vdW-DF-cx gives the (1 1 0) face of cubic In1 Ni1 Pd1 Zn1 in No. 216 (4.3 Å slab) an average DOS within approximately ±0.2 eV of the Fermi level of 0.524 states/eV per atom.
LDA+U gives trigonal As2 Cu2 La1 in No. 164 an average DOS within approximately ±0.2 eV of the Fermi level of 0.558 states/eV per atom.
DFT-LDA gives hexagonal Ge1 Ti2 in No. 189 an average DOS within approximately ±0.2 eV of the Fermi level of 0.626 states/eV per atom.
r²SCAN predicts that tetragonal C4 Ti4 W1 in No. 87 has an average DOS within approximately ±0.2 eV of the Fermi level of 0.412 states/eV per atom.
r2SCAN-L gives TiAl2Pt in P4/mmm an average DOS within approximately ±0.2 eV of the Fermi level of 0.508 states/eV per atom and a mean Fermi velocity ⟨vF⟩ of 4.751 10⁵ m/s.
r²SCAN predicts that tetragonal Co4 P1 Si3 Y2 in No. 99 has an average DOS within approximately ±0.2 eV of the Fermi level of 0.461 states/eV per atom, an electron spin polarization in an energy window around EF of 28.90 % and a highest spin magnetic moment among all atomic sites of 0.659 μB.
r²SCAN predicts that Sc4PtNi2Al in R-3m (-1.5% biaxial strain in the (0001) plane) has an average DOS within approximately ±0.2 eV of the Fermi level of 0.609 states/eV per atom, a ΔE vs. the undeformed cell of 4.732 meV per atom and an average in-plane stress (σxx + σyy)/2 (tensile > 0) of -2.973 GPa.
TM gives trigonal As1 P1 in No. 164 (P = 2 GPa) an average DOS within approximately ±0.2 eV of the Fermi level of 0.161 states/eV per atom and a mean Fermi velocity ⟨vF⟩ of 7.572 10⁵ m/s.
rMS-RPBEl gives L12 NbRu3 in No. 221 ((111) biaxial strain, ε∥ = -2.4%, ε⊥ = 0) an average DOS within approximately ±0.2 eV of the Fermi level of 0.980 states/eV per atom, a mean Fermi velocity ⟨vF⟩ of 5.331 10⁵ m/s, a ΔE vs. the undeformed cell of 41.12 meV per atom and an average in-plane stress (σxx + σyy)/2 (tensile > 0) of -19.68 GPa.
r²SCAN predicts that rhombohedral Al3 Co1 Ni2 Ru2 in No. 160 (uniaxially strained by +3% along [1-100], zero transverse strain) has an average DOS within approximately ±0.2 eV of the Fermi level of 0.568 states/eV per atom, an electron spin polarization in an energy window around EF of -53.76 %, a highest spin magnetic moment among all atomic sites of 2.200 μB, a ΔE vs. the undeformed cell of 11.39 meV per atom and a uniaxial stress σ (positive in tension) of 9.374 GPa.
HSE gives orthorhombic Ga1 Ni2 Ti2 in No. 65 an average DOS within approximately ±0.2 eV of the Fermi level of 0.642 states/eV per atom.
DFT-LDA gives trigonal Hf2 Se3 Te1 in No. 156 (-2.25% [1-100] uniaxial strain) an average DOS within approximately ±0.2 eV of the Fermi level of 0.197 states/eV per atom.
DFT-LDA gives tetragonal B1 Cr1 Zr1 in No. 129 an average DOS within approximately ±0.2 eV of the Fermi level of 0.602 states/eV per atom.
rev-vdW-DF2 gives hexagonal Al1 B4 Re1 in No. 191 an average DOS within approximately ±0.2 eV of the Fermi level of 0.336 states/eV per atom.
SOGGA predicts that tetragonal Cs1 In2 K1 Pb2 in No. 99 (strained +3.38% in shear between [100] and [001]) (remark: doubtful) has an average DOS within approximately ±0.2 eV of the Fermi level of 0.163 states/eV per atom.
SG4 gives tetragonal Cu1 Mo8 in No. 139 an average DOS within approximately ±0.2 eV of the Fermi level of 0.780 states/eV per atom.
GGA-PBEsol predicts that NbIrSi in Imma (on the lattice of NbNiSi) has an average DOS within approximately ±0.2 eV of the Fermi level of 0.579 states/eV per atom.
HLE17 gives Sn4SiGe3 in R3m (+1.5% uniaxial strain along [0001]) an average DOS within approximately ±0.2 eV of the Fermi level of 0.110 states/eV per atom.
As measured, unstrained NpS (NaCl type, Fm-3m) has an ordered moment of 0.9 μB (for Np). HSE12s gives rocksalt NpS ((001) in-plane biaxial strain of +1.6%) (remark: doubtful: the cells may be in different spin or electronic states, so their differences needn't come from the stated change) an average DOS within approximately ±0.2 eV of the Fermi level of 1.058 states/eV per atom, an electron spin polarization in an energy window around EF of 67.88 %, a highest spin magnetic moment among all atomic sites of 3.693 μB, a ΔE vs. the undeformed cell of -23.11 meV per atom and an average in-plane stress (σxx + σyy)/2 (tensile > 0) of 1.461 GPa.
TASK predicts that orthorhombic Cr2 N5 Nb2 V1 in No. 44 has an average DOS within approximately ±0.2 eV of the Fermi level of 0.390 states/eV per atom, an electron spin polarization in an energy window around EF of 15.74 % and a highest spin magnetic moment among all atomic sites of 3.096 μB.
HSE predicts that monoclinic Al1 Ga1 Zn8 in No. 12 ((001) in-plane biaxial strain of -1%) (remark: doubtful: it relaxed to a cell whose proportions differ from the given one's by over 8%) has an average DOS within approximately ±0.2 eV of the Fermi level of 0.247 states/eV per atom, a ΔE vs. the undeformed cell of 1.372 meV per atom and an average in-plane stress (σxx + σyy)/2 (tensile > 0) of -1.398 GPa.
r2SCAN+SOC predicts that tetragonal Ge3 Pt1 Sr1 in No. 107 (+2.4% [001] uniaxial strain) has an average DOS within approximately ±0.2 eV of the Fermi level of 0.296 states/eV per atom, a ΔE vs. the undeformed cell of 3.273 meV per atom and a uniaxial stress σ (positive in tension) of 2.208 GPa.
LAK predicts that orthorhombic Ba2 Zn1 in No. 38 (lattice parameters set to Ba2Au values) has an average DOS within approximately ±0.2 eV of the Fermi level of 0.991 states/eV per atom and a mean Fermi velocity ⟨vF⟩ of 2.658 10⁵ m/s.
BLYP+SOC predicts that LaPt2Sn in R-3m has an average DOS within approximately ±0.2 eV of the Fermi level of 0.511 states/eV per atom.
LAK predicts that HfPtAg2 in I4/mmm has an average DOS within approximately ±0.2 eV of the Fermi level of 0.427 states/eV per atom and a mean Fermi velocity ⟨vF⟩ of 4.629 10⁵ m/s.
DFT-LDA predicts that TaSi3Ge4 in R3m has an average DOS within approximately ±0.2 eV of the Fermi level of 0.527 states/eV per atom.
r²SCAN predicts that cubic Cd3 Nb1 in No. 221 has an average DOS within approximately ±0.2 eV of the Fermi level of 0.417 states/eV per atom and a mean Fermi velocity ⟨vF⟩ of 4.863 10⁵ m/s.
WC gives orthorhombic Co1 Ni1 Ru1 W1 in No. 47 ((001) biaxial strain, ε∥ = +3%, ε⊥ = 0) an average DOS within approximately ±0.2 eV of the Fermi level of 0.775 states/eV per atom, a mean Fermi velocity ⟨vF⟩ of 2.622 10⁵ m/s, an electron spin polarization in an energy window around EF of -31.18 % and a highest spin magnetic moment among all atomic sites of 0.674 μB.
TASK gives the (110) surface of TaPt in Cmcm (10.8 Å film) an average DOS within approximately ±0.2 eV of the Fermi level of 0.724 states/eV per atom.
HSE predicts that tetragonal La1 Ni2 P2 in No. 139 ((001) in-plane biaxial strain of -1%) has an average DOS within approximately ±0.2 eV of the Fermi level of 0.423 states/eV per atom.
DFT-LDA gives tetragonal Cu2 Fe1 Pd1 in No. 99 (+1% [100] uniaxial strain) an average DOS within approximately ±0.2 eV of the Fermi level of 0.661 states/eV per atom, a mean Fermi velocity ⟨vF⟩ of 3.911 10⁵ m/s, an electron spin polarization in an energy window around EF of -47.01 % and a highest spin magnetic moment among all atomic sites of 2.668 μB.
r²SCAN gives hexagonal Au1 Ca1 Sb1 in No. 186 (+2.4% [1-100] uniaxial strain) an average DOS within approximately ±0.2 eV of the Fermi level of 0.035 states/eV per atom, a ΔE vs. the undeformed cell of 4.114 meV per atom and a uniaxial stress σ (positive in tension) of 2.163 GPa.